DFT results

formula & space group & system & theory & result \\
\hline
Zr$_8$W & I4/mmm & +1% biaxial strain in the (001) plane, other dimensions held & HSE12 & near-Fermi-level density of states (DOS, window half-width ≈ 0.2 eV) 1.179 states/eV per atom \\
LiRuRhSn & F$\bar{4}$3m & - & r2SCAN+rVV10 & heat of formation -0.24 eV/atom \\